Computed values

At the r2SCAN+rVV10 level, SrIn₂O₄ (space group Pnma) shows a unit cell volume of 368.2 Å³ and a number of atoms in the cell of 28.
According to GFN1-xTB (tight binding), MoCu₈ (space group I4/mmm) has a cell volume V (Z = 2) of 279.1 Å³ and a volume per atom of 15.50 Å³.
At the EAM (force field) level, CoPt₂Ni₅ (space group I4/mmm) shows a unit cell volume of 186.9 Å³ and a number of formula units Z of 2.
At the PET-MAD-S 1.6 (machine-learned potential) level, SiTiN₂ (space group P4/nmm) shows a volume of the unit cell of 70.57 Å³ and a number of atoms in the cell of 8.
At the r2SCAN meta-GGA level, InAl₃P₂As₂ (space group Cm) shows a unit cell volume of 366.4 Å³ and a number of formula units Z of 2.
At the r2SCAN meta-GGA level, Sc₆Ge₂PSe₃ (space group C2/m) shows a unit cell volume (Z = 2) of 490.8 Å³.
According to GGA-PBEsol, Lu2Sc2CS3 (space group Cmmm) has a volume of the unit cell of 272.7 Å³, a number of atoms in the cell of 16 and a volume per atom of 17.05 Å³.
According to DFT-LDA, GaInAsBi (space group P3m1) has a cell volume of 115.2 Å³ and a number of formula units Z of 1.